First-principles data

compound; symmetry; case; theory; remark; result
GaGeTe; R-3m; Br_Te, under the most favorable growth conditions for the defect; r2SCAN+rVV10 with HSE06 band edges; further charges may be stable; "E_form at the VBM (q = +1) 0.61 eV; E_form at the VBM (q = 0) 1.42 eV; E_form at the VBM (q = -1) 2.04 eV"
NaDySe2; R-3m; As on Se's site, in the growth that favours it most; r2SCAN+rVV10 with HSE06 band edges; further charges may be stable; "E_form at the VBM (q = 0) 1.14 eV; E_form at the VBM (q = -1) 2.17 eV"
ZnBeSe2; I-42d; Li_Zn, under the most favorable growth conditions for the defect; r2SCAN with HSE06 band edges; further charges may be stable; "E_form at the VBM (q = 0) 1.03 eV; E_form at the VBM (q = -1) 1.32 eV"
Ge3N4; P31c; Ge on N's site, site 6c at 0.0 0.68 0.04, in equilibrium with the phases into which the crystal would decompose; r2SCAN with HSE06 band edges; further charges may be stable; "E_form at the VBM (q = +1) 2.52 eV; E_form at the VBM (q = 0) 5.14 eV; E_form at the VBM (q = -1) 6.75 eV"